Simulation summary

* Hf4GaSe8 [F-43m]: SevenNet-0 (machine-learned potential) (remark: without LO-TO splitting) maximum zone-center phonon frequency (no LO-TO splitting) 197 cm⁻¹